DFT results

1. Hg5S3Te2 (I-4m2): DFT (LDA) cell volume 563.9 Å³, number of formula units Z 2
2. Mg3Ca (Fm-3m, no. 225): PET-OMAD-S (machine-learned potential) cell volume (Z = 4) 404.6 Å³, volume per atom 25.28 Å³
3. AgCuFe2Te4 (I222, no. 23): DFT-r2SCAN cell volume 433.0 Å³, number of atoms in the cell 16
4. VSn2 (P6222, no. 180): DFT-PBEsol cell volume 171.7 Å³, number of atoms in the cell 9
5. InAlMgO4 (R3m, no. 160): SevenNet-0 (machine-learned potential) cell volume (hexagonal axes) 242.5 Å³, number of atoms in the cell 21
6. IrIn2 (P-62m): rev-vdW-DF2 cell volume 176.5 Å³, number of formula units Z 3, volume per atom 19.61 Å³
7. LaRh4Se8 (R-3m): DFT-r2SCAN cell volume (hexagonal axes, Z = 3) 922.0 Å³
8. KLaRu2O6 (P4/mmm, no. 123): MACE-MPA-0 (machine-learned potential) cell volume (10 atoms) 127.5 Å³